Computed values

When ZnSb2SeSCl2 (Cm) is calculated with PBEsol, the ⟨dNN⟩ (Zn site, 12-fold coordination) is 3.354 angstrom.